Simulation summary

Q: What does r2SCAN with spin–orbit coupling give for Sr$_4$BiSbO (I4mm, no. 107) (remark: The undoped crystal's own electrons and holes change the coefficient by 10 μV/K or more up to 10¹⁸ per cm³ at 900 K, and the second set's often at heavier doping and lower temperature too. Those values hang on the gap, and on giving electrons and holes the same relaxation time. r2SCAN usually makes a gap too narrow. HSE06 gives these bands a gap of 1.11 eV)?
A: The intrinsic electrical conductivity in the a direction divided by the relaxation time at 600 K is 0.00041 ×10¹⁸ per Ω m s, the intrinsic electrical conductivity in the a direction divided by the relaxation time at 900 K is 0.017 ×10¹⁸ per Ω m s, the intrinsic σ/τ along c at 600 K is 7.9e-05 ×10¹⁸ per Ω m s and the intrinsic σ/τ along c at 900 K is 0.0036 ×10¹⁸ per Ω m s.

Task: estimate the r2SCAN with spin–orbit coupling result for Ru2SeS3 (P21) (remark: The undoped crystal's own electrons and holes change the coefficient by 10 μV/K or more up to 10¹⁸ per cm³ at 600 K and up to 10²⁰ at 900 K, and the second set's often at heavier doping and lower temperature too. Those values, of which some even have their sign reversed, hang on the gap, and on giving electrons and holes the same relaxation time. r2SCAN usually makes a gap too narrow. HSE06 gives these bands a gap of 1.45 eV).
Answer: intrinsic electrical conductivity in the most conductive direction divided by the relaxation time at 600 K 0.015 ×10¹⁸ per Ω m s, intrinsic electrical conductivity in the most conductive direction divided by the relaxation time at 900 K 0.27 ×10¹⁸ per Ω m s, second-largest eigenvalue of the σ/τ tensor at zero doping and 600 K 0.015 ×10¹⁸ per Ω m s, second-largest eigenvalue of the σ/τ tensor at zero doping and 900 K 0.27 ×10¹⁸ per Ω m s, undoped conductivity-to-relaxation-time ratio in the third most conductive principal direction at 600 K 0.015 ×10¹⁸ per Ω m s and undoped conductivity-to-relaxation-time ratio in the third most conductive principal direction at 900 K 0.26 ×10¹⁸ per Ω m s

Q: What does r2SCAN with spin–orbit coupling give for MoO$_3$ (Cmcm, no. 63) (remark: The undoped crystal's own electrons and holes change the coefficient by 10 μV/K or more up to 10¹⁸ per cm³ at 300 K, up to 10²⁰ at 600 K and up to 10²⁰ at 900 K, and the second set's often at heavier doping and lower temperature too. Those values, of which some even have their sign reversed, hang on the gap, and on giving electrons and holes the same relaxation time. r2SCAN usually makes a gap too narrow. HSE06 gives these bands a gap of 1.10 eV)?
A: The electrical conductivity per relaxation time σ/τ of the undoped material at 300 K is 0.013 ×10¹⁸ per Ω m s, the electrical conductivity per relaxation time σ/τ of the undoped material at 600 K is 0.75 ×10¹⁸ per Ω m s and the electrical conductivity per relaxation time σ/τ of the undoped material at 900 K is 3.4 ×10¹⁸ per Ω m s.

Task: estimate the r2SCAN with spin–orbit coupling result for InSiTe$_3$ (P$\bar{3}$1m, no. 162) (remark: The undoped crystal's own electrons and holes change the coefficient by 10 μV/K or more up to 10¹⁸ per cm³ at 600 K and up to 10¹⁹ at 900 K, and the second set's often at heavier doping and lower temperature too. Those values, of which some even have their sign reversed, hang on the gap, and on giving electrons and holes the same relaxation time. r2SCAN usually makes a gap too narrow. HSE06 gives these bands a gap of 0.81 eV).
Answer: intrinsic electrical conductivity in the a direction divided by the relaxation time at 300 K 4.4e-05 ×10¹⁸ per Ω m s, intrinsic electrical conductivity in the a direction divided by the relaxation time at 600 K 0.029 ×10¹⁸ per Ω m s, intrinsic electrical conductivity in the a direction divided by the relaxation time at 900 K 0.36 ×10¹⁸ per Ω m s, intrinsic σ/τ along c at 300 K 2.6e-05 ×10¹⁸ per Ω m s, intrinsic σ/τ along c at 600 K 0.022 ×10¹⁸ per Ω m s and intrinsic σ/τ along c at 900 K 0.32 ×10¹⁸ per Ω m s

Q: What does r2SCAN with spin–orbit coupling give for alpha-PtO2 (P-3m1)?
A: The intrinsic electrical conductivity in the a direction divided by the relaxation time at 900 K is 0.0010 ×10¹⁸ per Ω m s and the intrinsic σ/τ along c at 900 K is 0.00052 ×10¹⁸ per Ω m s.

Task: estimate the r2SCAN with spin–orbit coupling result for trechmannite AgAsS$_2$.
Answer: electrical conductivity per relaxation time σ/τ of the undoped material at 900 K 0.00058 ×10¹⁸ per Ω m s

Task: estimate the r2SCAN with spin–orbit coupling result for Ge5Te4S (Imm2) (remark: The undoped crystal's own electrons and holes change the coefficient by 10 μV/K or more up to 10¹⁹ per cm³ at 600 K and up to 10¹⁹ at 900 K, and the second set's often at heavier doping and lower temperature too. Those values hang on the gap, and on giving electrons and holes the same relaxation time. r2SCAN usually makes a gap too narrow. HSE06 gives these bands a gap of 0.47 eV).
Answer: intrinsic electrical conductivity in the a direction divided by the relaxation time at 300 K 0.020 ×10¹⁸ per Ω m s, intrinsic electrical conductivity in the a direction divided by the relaxation time at 600 K 0.78 ×10¹⁸ per Ω m s, intrinsic electrical conductivity in the a direction divided by the relaxation time at 900 K 3.3 ×10¹⁸ per Ω m s, conductivity-to-relaxation-time ratio (undoped, b direction, 300 K) 0.0046 ×10¹⁸ per Ω m s, conductivity-to-relaxation-time ratio (undoped, b direction, 600 K) 0.24 ×10¹⁸ per Ω m s and conductivity-to-relaxation-time ratio (undoped, b direction, 900 K) 1.9 ×10¹⁸ per Ω m s

Q: What does r2SCAN with spin–orbit coupling give for Ca$_2$PtSnO$_6$ (P2$_1$/c, no. 14)?
A: The intrinsic electrical conductivity in the most conductive direction divided by the relaxation time at 900 K is 0.00091 ×10¹⁸ per Ω m s, the second-largest eigenvalue of the σ/τ tensor at zero doping and 900 K is 0.00073 ×10¹⁸ per Ω m s and the undoped conductivity-to-relaxation-time ratio in the third most conductive principal direction at 900 K is 0.00069 ×10¹⁸ per Ω m s.

Task: estimate the r2SCAN with spin–orbit coupling result for ScInS$_2$ (R$\bar{3}$m, no. 166) (remark: The undoped crystal's own electrons and holes change the coefficient by 10 μV/K or more up to 10¹⁸ per cm³ at 600 K and up to 10¹⁹ at 900 K, and the second set's often at heavier doping and lower temperature too. Those values hang on the gap, and on giving electrons and holes the same relaxation time. r2SCAN usually makes a gap too narrow. HSE06 gives these bands a gap of 0.82 eV).
Answer: intrinsic electrical conductivity in the a direction divided by the relaxation time at 300 K 1.2e-05 ×10¹⁸ per Ω m s, intrinsic electrical conductivity in the a direction divided by the relaxation time at 600 K 0.013 ×10¹⁸ per Ω m s, intrinsic electrical conductivity in the a direction divided by the relaxation time at 900 K 0.17 ×10¹⁸ per Ω m s, intrinsic σ/τ along c at 300 K 3.6e-05 ×10¹⁸ per Ω m s, intrinsic σ/τ along c at 600 K 0.035 ×10¹⁸ per Ω m s and intrinsic σ/τ along c at 900 K 0.43 ×10¹⁸ per Ω m s

Task: estimate the HSE06 with spin–orbit coupling result for SrZnAsF (P4/nmm).
Answer: electrical conductivity per relaxation time σ/τ of the undoped material at 900 K 0.0013 ×10¹⁸ per Ω m s

Q: What does r2SCAN with spin–orbit coupling give for Hf3N4 (C2/m) (remark: The undoped crystal's own electrons and holes change the coefficient by 10 μV/K or more up to 10¹⁸ per cm³ at 900 K, and the second set's often at heavier doping and lower temperature too. Those values hang on the gap, and on giving electrons and holes the same relaxation time. r2SCAN usually makes a gap too narrow. HSE06 gives these bands a gap of 1.88 eV)?
A: The electrical conductivity per relaxation time σ/τ of the undoped material at 900 K is 0.0044 ×10¹⁸ per Ω m s.

Q: What does r2SCAN with spin–orbit coupling give for Cu$_2$CdSnSeS$_3$ (Cm, no. 8) (remark: The undoped crystal's own electrons and holes change the coefficient by 10 μV/K or more up to 10¹⁸ per cm³ at 300 K, up to 10¹⁹ at 600 K and up to 10²⁰ at 900 K, and the second set's often at heavier doping and lower temperature too. Those values, of which some even have their sign reversed, hang on the gap, and on giving electrons and holes the same relaxation time. r2SCAN usually makes a gap too narrow. HSE06 gives these bands a gap of 0.97 eV)?
A: The undoped conductivity-to-relaxation-time ratio in the third most conductive principal direction at 300 K is 0.023 ×10¹⁸ per Ω m s, the undoped conductivity-to-relaxation-time ratio in the third most conductive principal direction at 600 K is 0.48 ×10¹⁸ per Ω m s and the undoped conductivity-to-relaxation-time ratio in the third most conductive principal direction at 900 K is 1.5 ×10¹⁸ per Ω m s.